Computed values

LiCl·H2O (Cmcm), interstitial Li, in the growth that favours it most / r2SCAN with HSE06 band edges (remark: further charges may be stable) / formation energy with Fermi level in mid gap: 1.14 eV
TiNbMoSb2Te5 (Cm), temperature: 600, bands: hse06, doping: 21 / Boltzmann transport at a constant relaxation time (r2SCAN's bands fitted to HSE06's, with spin-orbit coupling) / Seebeck coefficient with 10²¹ electrons per cm³ at 600 K from the bands alone: -121 μV/K / conductivity mass with 10²¹ electrons per cm³ at 600 K: 2.45 mₑ / complexity factor with 10²¹ electrons per cm³ at 600 K: 0.9 / peak power factor with electrons at 600 K for 10 fs: 20.3 μW/(cm K²) / peak power factor with electrons at 600 K for 10 fs along the best axis: 22.2 μW/(cm K²) / ratio of the best axis's peak power factor with electrons at 600 K to the worst axis's at that doping: 1.2
AgInSnS4 (Imma) / r2SCAN / gap slope with pressure: 50.4 meV/GPa / computed gap slope with log volume: -3.56 eV / computed least direct gap slope with log volume: -3.78 eV / hydrostatic bulk modulus: 70.6 GPa
monoclinic C14H9Cl2NO (P21) / r2SCAN+rVV10 / mean electron effective mass: 4.80 electron masses
La5NiGe3 (P63/mcm) / r2SCAN / states at the Fermi level per eV per atom of its element (La 5d): 1.00 / states at the Fermi level per eV per atom of its element (La 4f): 0.088 / states at the Fermi level per eV per atom of its element (Ni 3d): 0.20 / states at the Fermi level per eV per atom of its element (Ge 4s): 0.019 / states at the Fermi level per eV per atom of its element (Ge 4p): 0.25
trigonal ordered Ga0.5Al0.5N (P3m1) / evGW0 from r2SCAN / least direct gap by evGW0: 4.86 eV
cubic CaO(100) grown on cubic Cu3TaS4(100) / r2SCAN+rVV10 / shortest distance across: 1.84 Å
tetragonal NiPt9Sn2 (P4/mmm) / r2SCAN + spin-orbit coupling / orbital moments (spins along a, Ni): 0.049 μB
hexagonal Ba3Sr3ZnIn2 (P-62m) / r2SCAN / states at the Fermi level per eV per atom of its element (Ba 5d): 1.08 / states at the Fermi level per eV per atom of its element (Sr 4d): 0.54 / states at the Fermi level per eV per atom of its element (Zn 3d): 0.005 / states at the Fermi level per eV per atom of its element (In 5s): 0.018 / states at the Fermi level per eV per atom of its element (In 5p): 1.08
monoclinic MgCd2Te3 (Cc) / r2SCAN+rVV10 / shear modulus: 13 GPa / Young's modulus: 36 GPa
orthorhombic SrAl2S4 (Cccm), absolute temperature 300 K / r2SCAN / lattice thermal conductivity: 4.3 W/(m K) / isotopically pure lattice thermal conductivity: 4.3 W/(m K) / lattice thermal conductivity in 100 nm grains: 3.2 W/(m K) / lattice thermal diffusivity: 2.8 mm²/s / isochoric heat capacity: 1.51 MJ/(m³ K) / heat capacity weighted anharmonic linewidth percent of frequency: 1.5
monoclinic CsMnGa2(PO4)3·2H2O (C2/c), absolute temperature 300 K / r2SCAN+U / lattice thermal conductivity: 1.8 W/(m K) / isotopically pure lattice thermal conductivity: 1.8 W/(m K) / lattice thermal conductivity in 100 nm grains: 1.5 W/(m K) / lattice thermal diffusivity: 0.81 mm²/s / isochoric heat capacity: 2.18 MJ/(m³ K)
monoclinic WNi4Pt3 (C2/m) / r2SCAN / volume: 13 Å³ per atom
orthorhombic ordered Cs0.5Na0.5C (Pbcm) / r2SCAN / formation energy: 0.1 eV per atom
KTmBr4 (C2/c), Ba on K's site / the study of a defect in HSE06 (with r2SCAN+rVV10's lattice and size correction) (remark: 4f levels left out) / defect's acceptor level by HSE06, above the valence-band top: 5.10 eV / defect's deepest level by HSE06, from the nearer band edge: 0.70 eV / dopant donor level below the conduction-band bottom, by HSE06: 0.70 eV
P21/m MoTe2(001) on Fm-3m Li2Te(110), fit 2 / r2SCAN+rVV10 (remark: this method failed a lab check: work of separation) / work of separation: 0.267 J/m²
orthorhombic K2AgSb (Cmcm), conduction electrons / HSE06 + spin-orbit coupling / highest power factor over relaxation time (300 K): 8.3 ×10¹⁰ W/(m K² s) / highest power factor over relaxation time (600 K): 25 ×10¹⁰ W/(m K² s) / highest power factor over relaxation time (900 K): 46 ×10¹⁰ W/(m K² s)
orthorhombic VMoPt4 (Pmmm) / r2SCAN / states at Fermi level with spin-orbit coupling: 0.51 per eV per atom
orthorhombic Ga2B3P5 (Imm2) / HSE06 / computed band gap: 0.9 eV
MgScCuP2 (P3m1) / PBEsol / bulk modulus: 64 GPa
cubic Mo3NiPtN (P213) / r2SCAN / states at Fermi level with spin-orbit coupling: 0.30 per eV per atom
orthorhombic LaCmPo6 (Amm2) / r2SCAN+rVV10 / states at the Fermi level per eV per atom of its element (La 5d): 0.045 / states at the Fermi level per eV per atom of its element (La 4f): 0.035 / states at the Fermi level per eV per atom of its element (Cm 6d): 0.047 / states at the Fermi level per eV per atom of its element (Cm 5f): 0.047 / states at the Fermi level per eV per atom of its element (Po 6p): 0.27
orthorhombic V2Rh3Pt3 (Pmmm) / r2SCAN + spin-orbit coupling / orbital moments (spins along c, V): 0.005 μB
cubic Cs2CeI6 (Fm-3m), (111)-oriented surface, 20.3 Å thin film / r2SCAN (remark: doubtful: it includes the strain energy of another functional's geometry) / surface energy: 0.1 J/m²